Calculated properties

HSE06 run on FrK4I5 (Immm) finished: calculated band gap = 4.80 eV
r²SCAN+rVV10 run on Sr2MgAg3Sb4 (P-4m2) finished: mean interband ε2 from 800 to 2500 nm = 3.0
PET-OMAD-S (machine-learned potential) run on Al3Ga2Sb2As3 (Cm), (001) in-plane biaxial strain of +1% finished: lowest optical phonon at the zone centre (negative if imaginary) = 52.75 cm⁻¹
PBEsol run on Y2CuAgSn (Amm2), under an applied pressure of 2 GPa finished: lowest optical phonon at the zone centre (negative if imaginary) = 76.68 cm⁻¹
r²SCAN run on BaZn2(BO3)2 (P-1) finished: mean electron mass = 0.52 electron masses
LDA run on MnPd3PtZn3 (Pmmm) finished: density of states within about 0.4 eV of the Fermi level = 0.299 states/eV per atom, spin polarisation near the Fermi level = -19.30 %, largest spin moment on one atom = 3.799 μB
r²SCAN+rVV10 run on NdPdScTe3 (P21/m) finished: interband ε2 (3 eV) = 12, interband ε2 (5 eV) = 8.9
r²SCAN+rVV10 run on Rb2CaEuP2 (P-4m2) finished: quadrupole coupling size (Ca) = 2.25 MHz, highest NQR line (Ca) = 0.482 MHz, field gradient Vzz (Eu) = 9.98 ×10²¹ V/m², field gradient's asymmetry (Eu) = 0.00, quadrupole coupling size (Eu) = 218 MHz, highest NQR line (Eu) = 65.4 MHz
r²SCAN + spin-orbit coupling run on Ba3InRhO6 (R-3c), holes finished: Seebeck coefficient at 900 K (doping 1e+18 per cm³) = 814 μV/K, Seebeck coefficient at 900 K (doping 1e+19 per cm³) = 616 μV/K, Seebeck coefficient at 900 K (doping 1e+20 per cm³) = 417 μV/K, Seebeck coefficient at 900 K (doping 1e+21 per cm³) = 217 μV/K
r²SCAN run on SrB2Se6 (Cmc2_1) finished: mean electronic permittivity = 5.70, mean static permittivity = 8.8, mean polar phonon = 16 meV, mean phonon = 30 meV
r²SCAN+U run on KV(HPO3)2 (Cmc21) finished: electrons per atom (filled shells, P 3p) = 1.5, band centre from the valence band top (filled shells, P 3p) = -6.95 eV, electrons per atom (filled shells, O 2p) = 5.1, band centre from the valence band top (filled shells, O 2p) = -4.45 eV
r²SCAN+rVV10 run on BiSnTe2 (Cmcm) finished: resistivity times mean free path along worst axis = 21.2 ×10⁻¹⁶ Ω m²
r²SCAN run on SrCu4Ga2 (I4/mcm) finished: states at the Fermi level = 0.39 per eV per atom
HSE06 run on NaMn3I8 (R-3m) finished: sizes of the largest moments within atomic spheres (Mn) = 4.57 μB
LDA run on Ti3GaC (Cmmm), neutral missing C atom, 30-atom supercell finished: density of states within about 0.4 eV of the Fermi level = 0.829 states/eV per atom
an optimally tuned hybrid (PBE-based) run on MgZn3Se4 (P-43m) finished: tuned share of exact exchange at short range = 35.8 %, spread of the Wannier function that it's tuned on = 2.74 Å²
vdW-DF2 run on ScHfZr3 (Cm), +1.6% biaxial strain in the (001) plane finished: volume = 24.5 Å³ per atom
r²SCAN run on Sc2ZrCo4Ge4 (Immm) finished: energy of formation = -0.57 eV per atom
r²SCAN+rVV10 run on amorphous Si77Mg23 oxide (remark: a learned potential made the glass) finished: density = 2.32 g/cm³
r²SCAN+rVV10 run on ZrTa2Se4Te2 (P3m1) finished: volume = 24.9 Å³ per atom
r²SCAN run on Gd5Si3 (P6_3/mcm) finished: mean Bader charge (Gd) = 1.26 e, mean Bader charge (Si) = -2.10 e
B1WC run on HfClI3 (P63mc) finished: calculated band gap = 4.19 eV
r²SCAN run on Ta2Nb3W2 (C2/m) finished: shear modulus = 55.9 GPa, Young's modulus = 154 GPa, Poisson ratio = 0.38, density = 13.8 g/cm³, hydrostatic bulk modulus = 216 GPa, universal anisotropy index = 0.29
HSE06 + spin-orbit coupling run on In0.75Al0.25As0.8125P0.1875/InxGa1−xP (x = 0.9375) interface, (001) orientation, at the in-plane lattice constant of InP finished: electron barrier from the first layer into the second = 0.035 eV, hole barrier from the first layer into the second = 0.272 eV, calculated first layer's gap = 1.058 eV, calculated second layer's gap = 1.365 eV
HSE06 run on W3Ta (R-3m), with the lattice vectors of W3Fe finished: density of states within about 0.4 eV of the Fermi level = 0.297 states/eV per atom
HSE06 run on MgH2F6 (C2/c) finished: calculated band gap = 6.81 eV
PET-OMat-S (machine-learned potential) run on Y2Sc2Se3S (Pm), -3% biaxial strain in the (001) plane, other dimensions held finished: lowest optical phonon at the zone centre (negative if imaginary) = 98.14 cm⁻¹
r²SCAN run on Ca7VN6 (Pbcn) finished: hole mass (along c) = 3.4 m_e, hole mass (along a) = 4.6 m_e
r²SCAN run on CeTh4O10 (R-3m) finished: calculated least direct gap = 2.25 eV, calculated band gap with spin-orbit coupling = 2.07 eV
r²SCAN run on La3Ag2Sn4 (C2/m) finished: elastic constant (C11) = 94.9 GPa, elastic constant (C12) = 59.0 GPa, elastic constant (C13) = 33.3 GPa, elastic constant (C22) = 121 GPa, elastic constant (C23) = 33.0 GPa, elastic constant (C33) = 129 GPa
r²SCAN+rVV10 run on Pnma NiGe(001) on Pca21 CoAsS(010) finished: shortest distance across = 2.18 Å, interface dipole = -0.50 eV
PBEsol run on La5YSb6 (C2/m) finished: volume = 32.7 Å³ per atom